Ni3RhAl6 (Amm2)
functional: LDA
remark: doubtful: it includes the strain energy of another functional's geometry
formation energy referenced to the I4/mmm phases of Ni₂Al₃ and Rh₂Al₃: 11.81 meV atom⁻¹